monoclinic MnZnNa4O6 (C2)
functional: r2SCAN+U
effective density of states at the valence band edge at 300 K: 1.7e+20 per cm³
splitting between the top valence band and the next same-spin band: 0.02 eV
energy separation between the spin-up and spin-down valence-band maxima: 0.31 eV

triclinic CrMn2O4 (P-1)
functional: r2SCAN+U
effective density of states at the valence band edge at 300 K: 1.9e+20 per cm³
splitting between the top valence band and the next same-spin band: 0.09 eV
energy separation between the spin-up and spin-down valence-band maxima: 0.13 eV

trigonal Mo3SCl7 (P3m1)
functional: r2SCAN+U+rVV10
effective density of states at the valence band edge at 300 K: 3.3e+19 per cm³
splitting between the top valence band and the next same-spin band: 0.25 eV
energy separation between the spin-up and spin-down valence-band maxima: 0.39 eV

trigonal GaInMnF6 (P312)
functional: r2SCAN+U
effective density of states at the valence band edge at 300 K: 6e+19 per cm³
splitting between the top valence band and the next same-spin band: 0.56 eV
energy separation between the spin-up and spin-down valence-band maxima: 0.24 eV